r²SCAN predicts that Ca$_{3}$Co(CN)$_{3}$ in P6$_{3}$/m has a net magnetic moment of 0.00 μB/formula unit. r²SCAN gives NaGdCu$_{6}$O$_{8}$ in Pm$\bar{3}$ a net magnetic moment of 0.00 μB/formula unit. r2SCAN+rVV10 predicts that C$_{6}$H$_{6}$Cl$_{6}$FeO$_{9}$Ru$_{2}$ in P$\bar{1}$ has a net magnetic moment of 4.00 μB/formula unit. r²SCAN gives Pt$_{3}$Si in I4/mcm a net magnetic moment of 0.00 μB/formula unit. r²SCAN gives double perovskite Ca$_{2}$FeReO$_{6}$ a net magnetic moment of 3.0 μB/formula unit. r²SCAN predicts that Ti$_{3}$MoB$_{4}$ in Pm has a net magnetic moment of 0.00 μB/formula unit. r2SCAN+U predicts that KBa2CoO5 in I4/mcm has a net magnetic moment of 5.1 μB/formula unit. r²SCAN predicts that Ti$_{2}$PdCu in Pmmm has a net magnetic moment of 0.00 μB/formula unit. r2SCAN+rVV10 gives PdRhTe$_{3}$ in P6$_{3}$mc a net magnetic moment of 0.00 μB/formula unit. r²SCAN gives HfNbO4 in I41md a net magnetic moment of 0.00 μB/formula unit. r2SCAN+U gives KMn$_{2}$F$_{6}$ in Fm$\bar{3}$m a net magnetic moment of 9.0 μB/formula unit. r²SCAN gives Mn$_{4}$Co$_{4}$Rh$_{4}$SnSb$_{3}$ in P$\bar{4}$3m a net magnetic moment of 23.00 μB/formula unit. GGA-PBEsol predicts that CrBr3 in R-3 has a net magnetic moment of 3.0 μB/formula unit. HSE predicts that Ni$_{3}$Pt$_{5}$Pd$_{6}$Al$_{2}$ in C2 (remark: doubtful; another spin order may be lower) has a net magnetic moment of 5.01 μB/formula unit. GGA-PBEsol predicts that LiLaBiAs in P4/nmm has a net magnetic moment of 0.00 μB/formula unit. r2SCAN+rVV10 predicts that BaMn$_{2}$F$_{8}$ in P$\bar{1}$ (remark: the magnetic order is undecided) has a net magnetic moment of 8.00 μB/formula unit. GGA-PBEsol predicts that BaCuAuF6 in C2 has a net magnetic moment of 0.00 μB/formula unit. r²SCAN gives ZnSi$_{2}$O$_{5}$ in Cmme a net magnetic moment of 0.00 μB/formula unit. r2SCAN+rVV10 gives Tl2Ti4O9 in C2/m a net magnetic moment of 0.00 μB/formula unit. r2SCAN+U gives Y$_{2}$VO$_{5}$ in C2/c (remark: the magnetic order is undecided) a net magnetic moment of 1.00 μB/formula unit. r²SCAN gives Co$_{3}$Be$_{2}$B in Cmcm (remark: the magnetic order is undecided) a net magnetic moment of 2.31 μB/formula unit. r²SCAN predicts that Ta2B2C in R-3m has a net magnetic moment of 0.00 μB/formula unit. r²SCAN gives Fe$_{15}$Ge in Cmmm a net magnetic moment of 38.94 μB/formula unit. r2SCAN+rVV10 predicts that CsAsO2 in C2/m has a net magnetic moment of 0.00 μB/formula unit.